DFT results

Q: What does DFT-r2SCAN give for Mn2AlGa (space group P4/mmm)?
A: The unit cell volume is 53.77 Å³ and the number of formula units Z is 1.

Task: estimate the r2SCAN+rVV10 result for K2LiVP2 (space group Ibam, no. 72).
Answer: unit cell volume (Z = 4) 540.2 Å³